First-principles data

Within r2SCAN with hybrid band edges, a-Y$_2$Zr$_2$O$_7$ in contact with 4H-SiC (remark: a learned potential made the glass) is found to have a hole barrier of 2.439 eV. Within r2SCAN with HSE06 band edges, largely disordered LuW deposited on a-Al$_2$O$_3$, interfacial oxygen 4.5 nm⁻² (remark: a learned potential made the glass; doubtful) is found to have a hole barrier of 5.12 eV. Within r2SCAN with HSE06 band edges, largely disordered LuZr deposited on a-HfSiO$_4$, interfacial oxygen 2 nm⁻² (remark: a learned potential made the glass; doubtful) is found to have a hole barrier of 5.061 eV. largely disordered La$_3$Zr deposited on a-HfSiO$_4$ was studied in r2SCAN with HSE06 band edges (remark: a learned potential made the glass; doubtful), where its hole barrier equals 4.996 eV. Ir3Ti on amorphous SiO2 was studied in r2SCAN with HSE06 band edges (remark: a learned potential made the glass; doubtful), where its hole barrier equals 4.79 eV. largely disordered Hf$_3$Pt deposited on a-Al$_2$O$_3$, interfacial oxygen 7 nm⁻² was studied in r2SCAN with HSE06 band edges (remark: a learned potential made the glass; doubtful), where its hole barrier equals 4.867 eV. Zr$_3$Tc deposited on a-HfO$_2$ was studied in r2SCAN with HSE06 band edges (remark: a learned potential made the glass; doubtful), where its hole barrier equals 4.36 eV. Ag deposited on a-HfSiO$_4$ was studied in r2SCAN with HSE06 band edges (remark: a learned potential made the glass; doubtful), where its hole barrier equals 4.611 eV. crystalline Ni$_3$Ta deposited on a-ZrO$_2$ was studied in r2SCAN with HSE06 band edges (remark: a learned potential made the glass; doubtful), where its hole barrier equals 3.845 eV. Within r2SCAN with HSE06 band edges, IrTc deposited on a-Al$_2$O$_3$ (remark: a learned potential made the glass; doubtful) is found to have a hole barrier of 3.804 eV. BaPt deposited on a-ZrO$_2$ was studied in r2SCAN with HSE06 band edges (remark: a learned potential made the glass; doubtful), where its hole barrier equals 4.334 eV. Within r2SCAN with HSE06 band edges, crystalline Al deposited on a-HfSiO$_4$, interfacial oxygen 4.5 nm⁻² (remark: a learned potential made the glass; doubtful) is found to have a hole barrier of 5.095 eV.